Computed values

With Boltzmann equation in PET-MAD, on a structure that the potential relaxed and DFT didn't, we obtain for ThOs4As10P2 [C2/m, no. 12] (temperature: 300) a relative coherence contribution to the lattice thermal conductivity at 300 K (BTE, machine-learned potential) of 6.08 %, a 4ph share of the total scattering rate of heat-carrying phonons at 300 K (phonon BTE with an ML potential) of 6.2 %, a phonon mean free path at which the normalized cumulative κ_L reaches 0.5 (BTE with an MLFF, T = 300 K) of 17.2 nm, a phonon thermal conductivity along a at 300 K from the BTE with MLIP force constants of 3.31 W/(m K), a lattice thermal conductivity along the b axis at 300 K from the Boltzmann transport equation with a machine-learning potential of 3.51 W/(m K) and a c-axis lattice thermal conductivity at 300 K from the Boltzmann transport equation with a machine-learned potential of 3.30 W/(m K).
With Boltzmann equation in PET-MAD, on a structure that the potential relaxed and DFT didn't, we obtain for MgV2O6 [C2/c, no. 15] (temperature: 300) a relative coherence contribution to the lattice thermal conductivity at 300 K (BTE, machine-learned potential) of 40.50 %, a 4ph share of the total scattering rate of heat-carrying phonons at 300 K (phonon BTE with an ML potential) of 24.1 %, a phonon mean free path at which the normalized cumulative κ_L reaches 0.5 (BTE with an MLFF, T = 300 K) of 3.9 nm, a phonon thermal conductivity along a at 300 K from the BTE with MLIP force constants of 1.33 W/(m K), a lattice thermal conductivity along the b axis at 300 K from the Boltzmann transport equation with a machine-learning potential of 1.50 W/(m K) and a c-axis lattice thermal conductivity at 300 K from the Boltzmann transport equation with a machine-learned potential of 1.29 W/(m K).
Calculations on Ca4HgSe5 [R3m] (temperature: 300) with Boltzmann equation in PET-MAD, on a structure that the potential relaxed and DFT didn't yield a relative coherence contribution to the lattice thermal conductivity at 300 K (BTE, machine-learned potential) of 7.67 %, a 4ph share of the total scattering rate of heat-carrying phonons at 300 K (phonon BTE with an ML potential) of 19.0 %, a phonon mean free path at which the normalized cumulative κ_L reaches 0.5 (BTE with an MLFF, T = 300 K) of 10.4 nm, a phonon thermal conductivity along a at 300 K from the BTE with MLIP force constants of 2.07 W/(m K), a lattice thermal conductivity along the b axis at 300 K from the Boltzmann transport equation with a machine-learning potential of 2.07 W/(m K) and a c-axis lattice thermal conductivity at 300 K from the Boltzmann transport equation with a machine-learned potential of 0.68 W/(m K).
Calculations on Bi4CuSnIr7Se11 [R3, no. 146] (temperature: 300) with Boltzmann equation in PET-MAD, on a structure that the potential relaxed and DFT didn't yield a relative coherence contribution to the lattice thermal conductivity at 300 K (BTE, machine-learned potential) of 22.35 %, a 4ph share of the total scattering rate of heat-carrying phonons at 300 K (phonon BTE with an ML potential) of 20.7 %, a phonon mean free path at which the normalized cumulative κ_L reaches 0.5 (BTE with an MLFF, T = 300 K) of 14.1 nm, a phonon thermal conductivity along a at 300 K from the BTE with MLIP force constants of 0.74 W/(m K), a lattice thermal conductivity along the b axis at 300 K from the Boltzmann transport equation with a machine-learning potential of 0.74 W/(m K) and a c-axis lattice thermal conductivity at 300 K from the Boltzmann transport equation with a machine-learned potential of 1.03 W/(m K).
With Boltzmann equation in PET-MAD, on a structure that the potential relaxed and DFT didn't, we obtain for Al2O3 [R-3, no. 148] (temperature: 300) a relative coherence contribution to the lattice thermal conductivity at 300 K (BTE, machine-learned potential) of 10.74 %, a 4ph share of the total scattering rate of heat-carrying phonons at 300 K (phonon BTE with an ML potential) of 3.8 %, a phonon mean free path at which the normalized cumulative κ_L reaches 0.5 (BTE with an MLFF, T = 300 K) of 35.8 nm, a phonon thermal conductivity along a at 300 K from the BTE with MLIP force constants of 12.83 W/(m K), a lattice thermal conductivity along the b axis at 300 K from the Boltzmann transport equation with a machine-learning potential of 12.83 W/(m K) and a c-axis lattice thermal conductivity at 300 K from the Boltzmann transport equation with a machine-learned potential of 11.10 W/(m K). Experimentally, Al2O3 (corundum, R-3c) has a thermal conductivity of 0.3 W/(cm K) (in the basal plane, 298 K). Experimentally, Al2O3 (phase not stated) has a thermal conductivity of 0.35 W/(cm K) (along c, 298 K).
With Boltzmann equation in PET-MAD, on a structure that the potential relaxed and DFT didn't, we obtain for Be4Sc2CO2N2 [I4/mmm, no. 139] (temperature: 300) a relative coherence contribution to the lattice thermal conductivity at 300 K (BTE, machine-learned potential) of 1.36 %, a 4ph share of the total scattering rate of heat-carrying phonons at 300 K (phonon BTE with an ML potential) of 7.2 %, a phonon mean free path at which the normalized cumulative κ_L reaches 0.5 (BTE with an MLFF, T = 300 K) of 23.9 nm, a phonon thermal conductivity along a at 300 K from the BTE with MLIP force constants of 35.98 W/(m K), a lattice thermal conductivity along the b axis at 300 K from the Boltzmann transport equation with a machine-learning potential of 35.98 W/(m K) and a c-axis lattice thermal conductivity at 300 K from the Boltzmann transport equation with a machine-learned potential of 11.41 W/(m K).
Calculations on ZnF2 [P42/mnm, no. 136] (temperature: 300, grain: 20) with Boltzmann equation in PET-MAD, on a structure that the potential relaxed and DFT didn't yield a relative coherence contribution to the lattice thermal conductivity at 300 K (BTE, machine-learned potential) of 5.53 %, a 4ph share of the total scattering rate of heat-carrying phonons at 300 K (phonon BTE with an ML potential) of 12.4 %, a phonon mean free path at which the normalized cumulative κ_L reaches 0.5 (BTE with an MLFF, T = 300 K) of 10.4 nm, a phonon thermal conductivity along a at 300 K from the BTE with MLIP force constants of 6.54 W/(m K), a lattice thermal conductivity along the b axis at 300 K from the Boltzmann transport equation with a machine-learning potential of 6.54 W/(m K) and a c-axis lattice thermal conductivity at 300 K from the Boltzmann transport equation with a machine-learned potential of 8.71 W/(m K).